Computed values

crystal	space group	system	functional	remark	result	lab value
tetragonal Mg2AuIn2	I4/mmm, tetragonal	-	r2SCAN	-	unscreened plasma energy of free electrons 8.53 eV; least unscreened plasma energy over polarisations 7.96 eV; lowest plasmon 10.41 eV; plasmonic quality −ε1/ε2 at 633 nm 2.6; sunlight absorbed by an opaque piece 12 %; daylight through a 10 nm film 20 %	-
triclinic BaY2Si2O7F2	P-1, triclinic	electron carriers	r²SCAN + SOC	-	Seebeck coefficient at 300 K (doping 1e+18 per cm³) -492 μV/K; Seebeck coefficient at 300 K (doping 1e+19 per cm³) -298 μV/K; Seebeck coefficient at 300 K (doping 1e+20 per cm³) -134 μV/K; Seebeck coefficient at 300 K (doping 1e+21 per cm³) -47 μV/K	-
hexagonal CdAlB4	P6/mmm, hexagonal	-	PBEsol	-	lowest optical phonon at the zone centre (negative if imaginary) -41.39 cm⁻¹	-
hexagonal Y2CBi	P6_3/mmc, hexagonal	-	r2SCAN	-	nearest neighbours (Y–C) 2.50 Å; nearest neighbours (Y–Bi) 3.32 Å	-
C9H6O4Zn	P21/c	-	r²SCAN+rVV10	-	energy above hull 159 meV/atom; cohesive energy 5.31 eV/atom; density 2.07 g/cm³	-
rhombohedral Cs2ZrTe3O12	R-3m, rhombohedral	-	r2SCAN	-	quadrupole coupling size (Zr) 27.4 MHz; highest NQR line (Zr) 8.21 MHz; field gradient Vzz (Te) -18.3 ×10²¹ V/m²; field gradient's asymmetry (Te) 0.30	-
Sr3SiO5	I4/mcm	(112) surface	r2SCAN	-	surface energy 1.1 J/m2	-
Ca2SnSb4	P-4m2	-	r²SCAN+rVV10	-	calculated band gap 0.0 eV	-
hexagonal Y2TiCu6	P6/mmm, hexagonal	-	PET-OMat-S (machine-learned potential)	-	shear modulus (Hill average) 21.16 GPa; Young's modulus (Hill average) 58.58 GPa; elastic constant C11 147.5 GPa; elastic constant C12 108.3 GPa; elastic constant C13 58.72 GPa; elastic constant C33 83.36 GPa	-
FeCo7	P4/mmm	-	r2SCAN	-	shear modulus 81.5 GPa; Young's modulus 216 GPa; Poisson ratio 0.32; density 8.88 g/cm³; hydrostatic bulk modulus 205 GPa; universal anisotropy index 2.8	-
amorphous Sn0.54Zn0.46O1.54	-	-	r²SCAN+rVV10	a learned potential made the glass	Cahill-Pohl minimum thermal conductivity at 300 K 0.96 W/(m K); Cahill-Pohl minimum thermal conductivity at high temperature 1.1 W/(m K); longitudinal speed of sound 5.13 km/s; transverse speed of sound 2.61 km/s	-
monoclinic Rb2SrPuO4	P2/m, monoclinic	-	r²SCAN+U	-	energy above hull 0.0 meV/atom; density 6.33 g/cm³	-
monoclinic Cs3CrO4	C2, monoclinic	-	HSE06	-	calculated band gap 2.4 eV	-
S substituting for Si at the Al(001)/Si(001) interface	-	1.69×10¹⁴ cm⁻²	r2SCAN	a lone dopant may differ; an idealized interface; this method failed its lab check	electron barrier 0.25 eV; hole barrier 0.53 eV	-
CuPt-ordered In0.5Ga0.5P	-	-	r2SCAN	-	highest phonon frequency 380 cm-1; highest longitudinal phonon frequency at gamma 380 cm-1; mean phonon frequency 225 cm-1; Debye temperature of the mean phonon frequency 431 K; widest phonon gap 77 cm-1; zero point energy 41.8 meV/atom	In0.5Ga0.5P (R3m): zone-centre LO phonon = 380 cm⁻¹ (film, GaP-like LO mode, spontaneously ordered alloy, approximate, Raman scattering)
tetragonal WMoSn	I4/mmm, tetragonal	-	r2SCAN	-	absorption of a small sphere in water (400 to 700 nm) 6.6 μm²/μm³; absorption of a small sphere in water (700 to 1350 nm) 1.8 μm²/μm³	-